crystal  space group  theory  result
Pb₂IF₃  No. 129  r2SCAN+rVV10  atomic volume 22 Å³/atom
KBCN  No. 9  r2SCAN+rVV10  atomic volume 18 Å³/atom
SrCaNH  No. 160  r²SCAN  atomic volume 18 Å³/atom
BaThF₆  No. 187  r2SCAN, of the electrons alone, at long wavelengths  refractive index (RI) 1.620; Δn 0.006